First-principles data

When Li₅Ni₂CrO₄F₄ in C2/m is calculated with r²SCAN+U, the formation enthalpy is -2.45 eV/atom.

When CaNb2N2 in P-3m1 is calculated with r2SCAN meta-GGA, the formation enthalpy is -1.02 eV/atom.

We ran r2SCAN meta-GGA on HfNiPdZn in P4/nmm and found that its formation enthalpy is -0.55 eV/atom.

When copper ditelluride in Pa-3 is calculated with r2SCAN meta-GGA, the formation enthalpy is -0.01 eV/atom.

When K₂PdH₄ in I4/mmm is calculated with r²SCAN+rVV10, the formation enthalpy is -0.35 eV/atom.

We ran r²SCAN+D4 on phosphorus(III) chloride in Pnma and found that its formation enthalpy is -0.86 eV/atom.

When Li₂CaMgF₆ in R3 is calculated with r²SCAN0, the formation enthalpy is -3.72 eV/atom.

We ran BLYP on MgIn₂GeN₄ in I-4 (remark: doubtful: it includes the strain energy of another functional's geometry) and found that its formation enthalpy is -0.15 eV/atom.

We ran r²SCAN+rVV10 on Tl₂SeCl₆ in Fm-3m and found that its formation enthalpy is -0.89 eV/atom.

We ran r2SCAN meta-GGA on TiMnSb in F-43m and found that its formation enthalpy is -0.28 eV/atom.

When Cu₅O₂(SeO₃)₂Cl₂ in P-1 is calculated with r2SCAN meta-GGA, the formation enthalpy is -0.79 eV/atom.

When Gd₃Nb₂B₁₀ in P6/mmm is calculated with DFT (PBE), the formation enthalpy is -0.67 eV/atom.